{"compound": "tetragonal DyPaMoO6", "space_group": "P42nm", "method": "r2SCAN meta-GGA", "me* (DOS) [m₀]": 6.3, "electron effective density of states (Nc) at 300 K [per cm³]": 4e+20, "separation between the lowest conduction band and the next one of the same spin [eV]": 0.00, "energy separation to the opposite-spin conduction band minimum [eV]": 0.74, "mh* [m₀]": 13, "hole density-of-states effective mass [m₀]": 6.6}
{"compound": "Na4FeU3N8", "space_group": "C2/m", "method": "r2SCAN meta-GGA", "me* (DOS) [m₀]": 4.5, "electron effective density of states (Nc) at 300 K [per cm³]": 2.4e+20, "separation between the lowest conduction band and the next one of the same spin [eV]": 0.04, "mh* [m₀]": 7.2, "hole density-of-states effective mass [m₀]": 6.7, "valence band effective density of states Nv at 300 K [per cm³]": 4.4e+20}
{"compound": "C14H10CuN2O8", "space_group": "P-1", "method": "r²SCAN+rVV10", "me* (DOS) [m₀]": 9.1, "electron effective density of states (Nc) at 300 K [per cm³]": 6.9e+20, "separation between the lowest conduction band and the next one of the same spin [eV]": 0.39, "energy separation to the opposite-spin conduction band minimum [eV]": 0.00, "hole density-of-states effective mass [m₀]": 21, "valence band effective density of states Nv at 300 K [per cm³]": 2.4e+21}
{"compound": "rhombohedral Na6UO6", "space_group": "R-3", "method": "r2SCAN meta-GGA", "me* (DOS) [m₀]": 37, "electron effective density of states (Nc) at 300 K [per cm³]": 5.7e+21, "energy separation to the next conduction band [eV]": 0.77, "mh* [m₀]": 5.8, "hole density-of-states effective mass [m₀]": 18, "valence band effective density of states Nv at 300 K [per cm³]": 2e+21}
{"compound": "trigonal TlAgPuBr6", "space_group": "P-31c", "method": "r²SCAN+rVV10", "me* (DOS) [m₀]": 13, "electron effective density of states (Nc) at 300 K [per cm³]": 1.2e+21, "separation between the lowest conduction band and the next one of the same spin [eV]": 0.00, "energy separation to the opposite-spin conduction band minimum [eV]": 1.22, "mh* [m₀]": 1.5, "hole density-of-states effective mass [m₀]": 1.4}
{"compound": "rhombohedral Mg3MnBr8", "space_group": "R-3m", "method": "r²SCAN+U+rVV10", "me* (DOS) [m₀]": 5.6, "electron effective density of states (Nc) at 300 K [per cm³]": 3.3e+20, "separation between the lowest conduction band and the next one of the same spin [eV]": 0.01, "mh* [m₀]": 1.6, "hole density-of-states effective mass [m₀]": 2.5, "valence band effective density of states Nv at 300 K [per cm³]": 9.7e+19}
{"compound": "orthorhombic La3MnO6", "space_group": "Cmc21", "method": "r²SCAN+U", "me* (DOS) [m₀]": 11, "electron effective density of states (Nc) at 300 K [per cm³]": 8.9e+20, "separation between the lowest conduction band and the next one of the same spin [eV]": 0.04, "energy separation to the opposite-spin conduction band minimum [eV]": 2.03, "mh* [m₀]": 23, "hole density-of-states effective mass [m₀]": 9.9}
{"compound": "tetragonal BaSrZrS4", "space_group": "I4mm", "method": "r²SCAN+rVV10", "me* (DOS) [m₀]": 0.95, "electron effective density of states (Nc) at 300 K [per cm³]": 2.3e+19, "energy separation to the next conduction band [eV]": 0.98, "mh* [m₀]": 0.91, "hole density-of-states effective mass [m₀]": 2.0, "valence band effective density of states Nv at 300 K [per cm³]": 6.9e+19}
{"compound": "monoclinic KV5Se8", "space_group": "Cm", "method": "r2SCAN meta-GGA", "me* (DOS) [m₀]": 1.9, "electron effective density of states (Nc) at 300 K [per cm³]": 6.4e+19, "separation between the lowest conduction band and the next one of the same spin [eV]": 0.08, "energy separation to the opposite-spin conduction band minimum [eV]": 0.49, "mh* [m₀]": 7.4, "hole density-of-states effective mass [m₀]": 6.3}
{"compound": "orthorhombic RaVN2", "space_group": "Cmce", "method": "r2SCAN meta-GGA", "me* (DOS) [m₀]": 5.3, "electron effective density of states (Nc) at 300 K [per cm³]": 3.1e+20, "energy separation to the next conduction band [eV]": 0.00, "mh* [m₀]": 1.7, "hole density-of-states effective mass [m₀]": 1.6, "valence band effective density of states Nv at 300 K [per cm³]": 5e+19}
{"compound": "triclinic C17H14ClNO5", "space_group": "P-1", "method": "r²SCAN+rVV10", "me* (DOS) [m₀]": 13, "electron effective density of states (Nc) at 300 K [per cm³]": 1.2e+21, "energy separation to the next conduction band [eV]": 0.22, "mh* [m₀]": 28, "hole density-of-states effective mass [m₀]": 12, "valence band effective density of states Nv at 300 K [per cm³]": 9.8e+20}
{"compound": "Sr6ScGa(BO3)6", "space_group": "R-3", "method": "r2SCAN meta-GGA", "me* (DOS) [m₀]": 26, "electron effective density of states (Nc) at 300 K [per cm³]": 3.2e+21, "energy separation to the next conduction band [eV]": 0.00, "mh* [m₀]": 20, "hole density-of-states effective mass [m₀]": 20, "valence band effective density of states Nv at 300 K [per cm³]": 2.2e+21}